Computed values

When Be4TeSe3 in Amm2 is calculated with r2SCAN+D3(BJ), the volume of the unit cell is 304.6 Å³, the number of formula units Z is 2 and the volume per atom is 19.04 Å³.

When Hg4Te3S in P-4m2 is calculated with DFT (r2SCAN), the volume of the conventional unit cell is 263.7 Å³ and the number of atoms in the cell is 8.

We ran DFT (PBEsol) on Ru7Pt in Fmm2 and found that its conventional cell volume (32 atoms) is 432.3 Å³.

We ran mBEEF on Mg2ZrCu in P4/mmm and found that its conventional cell volume is 74.14 Å³ and its number of formula units Z is 1.